| Crystal | Space group | System | Method | Result |
|---|---|---|---|---|
| FeCo4 | R-3m | (0001) surface, 12.0 Å film | BEEF-vdW | density of states within about 0.2 eV of the Fermi level 1.011 states/eV per atom; spin polarisation near the Fermi level -74.30 %; largest spin moment on one atom 2.650 μB |
| skutterudite Co2Ge3S3 | - | interstitial hydrogen atom (H(i)), growth conditions giving the lowest defect formation energy | r2SCAN with HSE06 band edges | formation energy with Fermi level at valence band top (charge +1) 1.13 eV; formation energy with Fermi level at valence band top (charge -1) 1.61 eV |
| Sr3ScB3O9 | R-3, No. 148 | - | r²SCAN | nearest neighbours (B–O) 1.36 Å; nearest neighbours (Sc–O) 2.08 Å; nearest neighbours (Sr–O) 2.51 Å |
| Cr2AlC (0001) [P63/mmc]/V6Si5 (110) [Ibam] junction | - | - | r2SCAN+rVV10 | work of separation 5.22 J/m²; shortest distance across 2.33 Å; contact potential -0.22 eV |
| La-Pt-Ga-Al compound La2Pt3Ga4Al | P-4m2, No. 115 | - | r²SCAN | field gradient Vzz (La) 7.45 ×10²¹ V/m²; field gradient's asymmetry (La) 0.23; quadrupole coupling size (La) 37.1 MHz; highest NQR line (La) 7.91 MHz; field gradient Vzz (Al) -1.80 ×10²¹ V/m²; field gradient's asymmetry (Al) 0.00 |
| Heusler GaZrNi2 | - | - | r²SCAN | interband ε2 (0.5 eV) 44; interband ε2 (0.75 eV) 47; interband ε2 (1 eV) 24; interband ε2 (1.25 eV) 13; interband ε2 (1.5 eV) 11; interband ε2 (2 eV) 19 |
| yttrium bismuth oxide YBiO3 | R3c, No. 161 | - | r²SCAN | rms displacement along one axis at 298 K (Y) 0.081 Å; rms displacement along one axis at 298 K (Bi) 0.092 Å; rms displacement along one axis at 298 K (O) 0.102 Å |
| carlfriesite (CaTe3O8) | - | holes in the valence band | r2SCAN + SOC | Seebeck coefficient at 300 K (doping 1e+18 per cm³) 689 μV/K; Seebeck coefficient at 300 K (doping 1e+19 per cm³) 490 μV/K; Seebeck coefficient at 300 K (doping 1e+20 per cm³) 292 μV/K; Seebeck coefficient at 300 K (doping 1e+21 per cm³) 95 μV/K |